Calculated properties

r²SCAN gives tetragonal Cu9SbAs2S12 in I-42m, no. 121 a vibrational entropy (50 K) of 91 J/(mol K), a vibrational entropy (100 K) of 262 J/(mol K), a vibrational entropy (200 K) of 557 J/(mol K), a vibrational entropy (298 K) of 766 J/(mol K), a vibrational entropy (600 K) of 1164 J/(mol K) and a vibrational entropy (1000 K) of 1466 J/(mol K).
PBEsol predicts that Cu2As in Fm-3m has a lowest optical phonon at the zone centre (negative if imaginary) of 135.4 cm⁻¹, a heat capacity at constant pressure at 300 K of 74.52 J/(mol K) and an entropy at 298.15 K of 117.33 J/(mol K).
r²SCAN gives Sr3Mg2Al4 in C2/m an energy above hull of 72 meV/atom, a cohesive energy of 2.74 eV/atom, a states at Fermi level of 0.47 per eV per atom, an unenhanced Sommerfeld coefficient of 9.90 mJ/(mol K²) and a density of 2.68 g/cm³.
r2SCAN+rVV10 gives tetragonal silver tin selenide AgSn3Se4 in I4/mmm, no. 139 an energy above hull of 40 meV/atom, a cohesive energy of 3.42 eV/atom, a states at Fermi level of 0.35 per eV per atom, an unenhanced Sommerfeld coefficient of 6.64 mJ/(mol K²), a density of 6.55 g/cm³ and a formation energy with spin-orbit coupling of -0.369 eV/atom.
r²SCAN predicts that orthorhombic intermetallic SrAg6Au6 in Immm, no. 71 has an energy above hull of 31 meV/atom, a cohesive energy of 3.26 eV/atom, a states at Fermi level of 0.27 per eV per atom, an unenhanced Sommerfeld coefficient of 8.2 mJ/(mol K²), a density of 12.62 g/cm³ and a formation energy with spin-orbit coupling of -0.222 eV/atom.
In the lab, BaSe (Fm-3m) shows a standard entropy of 89.6 J/(mol K) (298 K). r²SCAN predicts that hexagonal barium selenide (BaSe) in P63/mmc, no. 194 has an entropy at 298.15 K of 91.18 J/(mol K).
r²SCAN predicts that orthorhombic RaPbSi2O6 in Cmcm, no. 63 has an isochoric heat capacity (50 K) of 51 J/(mol K), an isochoric heat capacity (100 K) of 91 J/(mol K), an isochoric heat capacity (200 K) of 145 J/(mol K), an isochoric heat capacity (298 K) of 177 J/(mol K), an isochoric heat capacity (600 K) of 222 J/(mol K) and an isochoric heat capacity (1000 K) of 238 J/(mol K).
r2SCAN+U predicts that monoclinic barium manganese oxide Ba2MnO3 in C2/c, no. 15 has a vibrational entropy (50 K) of 19.8 J/(mol K), a vibrational entropy (100 K) of 60.0 J/(mol K), a vibrational entropy (200 K) of 129.0 J/(mol K), a vibrational entropy (298 K) of 179.4 J/(mol K), a vibrational entropy (600 K) of 277.8 J/(mol K) and a vibrational entropy (1000 K) of 352.8 J/(mol K).
r²SCAN gives monoclinic intermetallic YNi4 in C2/m, no. 12 an energy above hull of 19 meV/atom, a cohesive energy of 4.85 eV/atom, a states at Fermi level of 0.79 per eV per atom, an unenhanced Sommerfeld coefficient of 9.30 mJ/(mol K²) and a density of 7.95 g/cm³.
PBEsol+DMFT gives Nb3Mo2CrC4N2 in C2/m (remark: not the ground state) an electronic heat capacity coefficient γ of 20.92 mJ/(mol K²).
PBEsol+DMFT predicts that tetragonal ruthenium copper oxide Ru2CuO6 in P42/mnm, no. 136 has an electronic heat capacity coefficient γ of 21.519 mJ/(mol K²).
r²SCAN gives Yb3Co2H12 in P-3m1 an energy above hull of 0.0 meV/atom, a cohesive energy of 3.08 eV/atom, a states at Fermi level of 0.52 per eV per atom, an unenhanced Sommerfeld coefficient of 20.9 mJ/(mol K²), a density of 7.32 g/cm³ and a formation energy with spin-orbit coupling of -0.515 eV/atom.